DFT results

When Li2PdGa (F-43m) is calculated with DFT-PBE, the cell volume V is 227.0 Å³ and the number of formula units Z is 4. When Sc2PtZn2 (Cmmm) is calculated with DFT-r2SCAN, the cell volume V (10 atoms) is 171.0 Å³. We ran DFT-PBEsol on cesium hydrosulfide (P21/m) and found that its cell volume V (Z = 2) is 176.8 Å³. When Pt5GeP (P4/mmm) is calculated with HSEsol, the cell volume V (7 atoms) is 103.7 Å³. We ran DFT-PBEsol on calcium tungstate (I41/amd) and found that its cell volume V is 359.5 Å³ and its number of atoms in the cell is 24. We ran DFT-HSE06 on ScRuC2 (P4/nmm) and found that its cell volume V (Z = 2) is 92.23 Å³. When Ba2BeWO6 (R3m) is calculated with PBE0, the cell volume V (hexagonal axes) is 421.5 Å³, the number of formula units Z is 3 and the volume per atom is 14.05 Å³. When In4As3Sb (P-43m) is calculated with DFT-r2SCAN, the cell volume V is 241.4 Å³ and the number of formula units Z is 1. We ran DFT-PBEsol on LaGa3Al (I4mm) and found that its cell volume V is 201.8 Å³ and its number of formula units Z is 2. When Zr2STe3 (Cm) is calculated with rVV10 (remark: doubtful: it relaxed to a cell whose proportions differ from the given one's by over 8%), the cell volume V is 357.6 Å³ and the number of atoms in the cell is 12. When TiNbW2N4 (Amm2) is calculated with r²SCAN+SOC, the cell volume V (Z = 2) is 162.4 Å³. When Cd(NH3)I (C2/m) is calculated with HSE06+D3, the cell volume V (Z = 4) is 484.1 Å³. We ran MACE-MPA-0 (machine-learned potential) on TiTa3Co8 (P3m1) and found that its cell volume V is 152.1 Å³ and its number of formula units Z is 1. When Hf2NiC (Cmcm) is calculated with DFT-r2SCAN, the cell volume V is 230.1 Å³ and the number of formula units Z is 4. We ran DFT (LDA) on AlB2-type tantalum diboride and found that its cell volume V (Z = 1) is 26.49 Å³. We ran DFT-r2SCAN on TaMoSi (Ima2) and found that its cell volume V is 182.9 Å³, its number of formula units Z is 4 and its volume per atom is 15.24 Å³. When Ag2ZnGeS4 (Pc) is calculated with HISS, the cell volume V is 345.3 Å³ and the number of atoms in the cell is 16. We ran DFT-PBEsol on MgBeZn2O4 (I-42m) and found that its cell volume V (16 atoms) is 165.3 Å³ and its volume per atom is 10.33 Å³. When TiW2 (P63/mmc) is calculated with DFT-PBEsol, the cell volume V (Z = 4) is 202.7 Å³. When wurtzite zinc selenide (P63mc) is calculated with DFT-r2SCAN, the cell volume V (4 atoms) is 91.04 Å³. We ran DFT-PBE on perovskite gadolinium manganite and found that its cell volume V (Z = 4) is 236.4 Å³ and its volume per atom is 11.82 Å³. When K8HC15O(OH)7 (P-1) is calculated with r²SCAN+rVV10, the cell volume V is 954.7 Å³, the number of formula units Z is 2 and the volume per atom is 12.24 Å³. When aluminum tetraoxycarbide (Cmc21) is calculated with r²SCAN+rVV10, the cell volume V (36 atoms) is 443.2 Å³ and the volume per atom is 12.31 Å³. We ran BLYP+D3(BJ) on CdIn2S2Se2 (C2) and found that its cell volume V is 379.0 Å³, its number of formula units Z is 2 and its volume per atom is 27.07 Å³. We ran rev-vdW-DF2 on SbAl (I41/amd) and found that its cell volume V (Z = 4) is 195.6 Å³. We ran DFT-r2SCAN on AgCd2PaO6 (C2/m) and found that its cell volume V is 294.6 Å³ and its number of formula units Z is 2. When InVO3 (Pnma) is calculated with r²SCAN+U, the cell volume V is 217.2 Å³ and the number of atoms in the cell is 20. When Ag2InSbO5 (P4mm) is calculated with DFT-PBE, the cell volume V is 134.8 Å³ and the number of formula units Z is 1. We ran r²SCAN+rVV10 on RhGeRuTe3 (P21) and found that its cell volume V (12 atoms) is 252.6 Å³ and its volume per atom is 21.05 Å³. When IrInBi (F-43m) is calculated with DFT (LDA), the cell volume V is 268.3 Å³, the number of atoms in the cell is 12 and the volume per atom is 22.36 Å³. We ran DFT-r2SCAN on Ti5Al4 (P63/mcm) and found that its cell volume V is 291.6 Å³, its number of formula units Z is 2 and its volume per atom is 16.20 Å³. We ran DFT-PBEsol on In2Al2Sb3As (R3m) and found that its cell volume V (hexagonal axes) is 726.5 Å³, its number of atoms in the cell is 24 and its volume per atom is 30.27 Å³.